- ZnGa₂Se₄ [P4̄2m, #111], Si_Ga, Δμ at the growth limit of lowest defect ΔHf: r2SCAN with HSE06 band edges E_form at the VBM (q = +1) -0.79 eV, E_form at the VBM (q = 0) 1.36 eV, E_form at the VBM (q = -1) 3.81 eV